Simulation summary

BiAlSr [Pnma, no. 62] by r2SCAN+rVV10 -> unscreened free-electron (Drude) plasma energy 1.54 eV, lowest principal unscreened plasma frequency 1.22 eV, lowest plasmon frequency 12.17 eV, solar-weighted absorptance of an optically thick sample 55 %, luminous transmittance of a 10 nm thick film 22 %, spectral extent of optical hyperbolicity 0.00 eV
YAu2ZnAl2 [P-3m1] by r²SCAN -> unscreened free-electron (Drude) plasma energy 5.97 eV, lowest principal unscreened plasma frequency 4.95 eV, lowest plasmon frequency 14.05 eV, plasmonic quality factor −ε_1/ε_2 at 633 nm 0.49, solar-weighted absorptance of an optically thick sample 36 %, luminous transmittance of a 10 nm thick film 30 %
Cu7ZnSi2 [I4/mmm] by r²SCAN -> unscreened free-electron (Drude) plasma energy 7.02 eV, lowest principal unscreened plasma frequency 4.94 eV, lowest plasmon frequency 15.42 eV, plasmonic quality factor −ε_1/ε_2 at 633 nm 2.4, solar-weighted absorptance of an optically thick sample 22 %, luminous transmittance of a 10 nm thick film 42 %
Pd3V [P63/mmc, no. 194] by r²SCAN -> unscreened free-electron (Drude) plasma energy 3.98 eV, lowest principal unscreened plasma frequency 3.33 eV, lowest plasmon frequency 8.84 eV, plasmonic quality factor −ε_1/ε_2 at 633 nm 0.05, solar-weighted absorptance of an optically thick sample 35 %, luminous transmittance of a 10 nm thick film 14 %
Pt3Ta [Pmmn, no. 59] by r²SCAN -> unscreened free-electron (Drude) plasma energy 3.79 eV, lowest principal unscreened plasma frequency 2.75 eV, lowest plasmon frequency 13.78 eV, solar-weighted absorptance of an optically thick sample 46 %, luminous transmittance of a 10 nm thick film 17 %, spectral extent of optical hyperbolicity 0.00 eV
Pd6La2Ge [C2/m, no. 12] by r²SCAN -> unscreened free-electron (Drude) plasma energy 3.43 eV, lowest principal unscreened plasma frequency 3.05 eV, lowest plasmon frequency 10.44 eV, plasmonic quality factor −ε_1/ε_2 at 633 nm 0.05, solar-weighted absorptance of an optically thick sample 46 %, luminous transmittance of a 10 nm thick film 30 %
β-AlLuB4 by r²SCAN -> unscreened free-electron (Drude) plasma energy 4.43 eV, lowest principal unscreened plasma frequency 3.19 eV, lowest plasmon frequency 20.24 eV, plasmonic quality factor −ε_1/ε_2 at 633 nm 0.01, solar-weighted absorptance of an optically thick sample 46 %
Ga2Mo2Ti [P4/mbm, no. 127] by r²SCAN -> unscreened free-electron (Drude) plasma energy 2.14 eV, lowest principal unscreened plasma frequency 1.96 eV, lowest plasmon frequency 19.50 eV, solar-weighted absorptance of an optically thick sample 47 %, luminous transmittance of a 10 nm thick film 21 %, spectral extent of optical hyperbolicity 0.00 eV
Ni8Sb [I4/mmm, no. 139] by r²SCAN -> unscreened free-electron (Drude) plasma energy 4.67 eV, lowest principal unscreened plasma frequency 4.60 eV, lowest plasmon frequency 16.09 eV, plasmonic quality factor −ε_1/ε_2 at 633 nm 0.58, solar-weighted absorptance of an optically thick sample 31 %, luminous transmittance of a 10 nm thick film 24 %
La2NiIr3Ga4 [P-4m2] by r²SCAN -> unscreened free-electron (Drude) plasma energy 3.94 eV, lowest principal unscreened plasma frequency 2.88 eV, lowest plasmon frequency 13.98 eV, solar-weighted absorptance of an optically thick sample 40 %, luminous transmittance of a 10 nm thick film 22 %, spectral extent of optical hyperbolicity 0.00 eV
Sn4Cu2TiZr [P4mm, no. 99] by r²SCAN -> unscreened free-electron (Drude) plasma energy 3.84 eV, lowest principal unscreened plasma frequency 3.12 eV, lowest plasmon frequency 15.08 eV, solar-weighted absorptance of an optically thick sample 43 %, luminous transmittance of a 10 nm thick film 18 %, spectral extent of optical hyperbolicity 0.00 eV
TaHfSe4 [P2/m, no. 10] by r2SCAN+rVV10 -> unscreened free-electron (Drude) plasma energy 3.46 eV, lowest principal unscreened plasma frequency 1.17 eV, lowest plasmon frequency 19.92 eV, solar-weighted absorptance of an optically thick sample 62 %, luminous transmittance of a 10 nm thick film 52 %, spectral extent of optical hyperbolicity 0.52 eV